{"formula": "Te", "sg": "No. 5", "xc": "LDA", "unit cell volume (6 atoms) [Å³]": 192.7}
{"formula": "Sr3Ga2O6", "sg": "No. 139", "xc": "r2SCAN+rVV10", "unit cell volume (Z = 2) [Å³]": 296.1}
{"formula": "W7Mo", "sg": "No. 200", "xc": "EAM (force field)", "unit cell volume [Å³]": 132.8, "number of formula units Z": 1}
{"formula": "V(OH)2", "sg": "P-3m1", "xc": "HSE06+D3", "unit cell volume (5 atoms) [Å³]": 39.80}
{"formula": "Si3CGe2", "sg": "No. 8", "xc": "PBEsol", "unit cell volume (Z = 4) [Å³]": 410.5}
{"formula": "AgFeO2", "sg": "R-3m", "xc": "PET-OMat-S (machine-learned potential)", "unit cell volume (hexagonal axes) [Å³]": 142.0, "number of formula units Z": 3}
{"formula": "Rb2NaAgTi2O6", "sg": "No. 5", "xc": "r2SCAN", "unit cell volume [Å³]": 365.7, "number of atoms in the cell": 24}
{"formula": "La11Rh4In9", "sg": "No. 65", "xc": "PBEsol", "unit cell volume [Å³]": 1271, "number of formula units Z": 2}
{"formula": "K2PaSbO6", "sg": "No. 123", "xc": "r2SCAN", "unit cell volume (Z = 1) [Å³]": 145.1}
{"formula": "cubic double perovskite Ba2MgWO6", "xc": "r2SCAN", "unit cell volume [Å³]": 533.6, "number of formula units Z": 4, "volume per atom [Å³]": 13.34}
{"formula": "InAg3O2", "sg": "No. 67", "xc": "PBEsol", "unit cell volume [Å³]": 431.5, "number of atoms in the cell": 24}
{"formula": "NbRu3Ga4", "sg": "No. 229", "xc": "r2SCAN", "unit cell volume [Å³]": 227.7, "number of atoms in the cell": 16}